DFT results

Crystal, Space group, Functional, Result
monoclinic In2Ga2Sn, C2/m, DFT (r2SCAN), principal component of the electric field gradient at the indium site 1.94 ×10²¹ V/m²; In-site field-gradient asymmetry parameter 1; size of the In NMR quadrupolar coupling CQ 36.2 MHz; frequency of the uppermost In NQR line 5.52 MHz; principal component of the electric field gradient at the gallium site -4.68 ×10²¹ V/m²; Ga-site field-gradient asymmetry parameter 0.56
orthorhombic KHg(OCN)3, Pnma, DFT (r2SCAN), principal component of the electric field gradient at the potassium site 0.51 ×10²¹ V/m²; K-site field-gradient asymmetry parameter 0.73; size of the K NMR quadrupolar coupling CQ 0.747 MHz; frequency of the uppermost K NQR line 0.405 MHz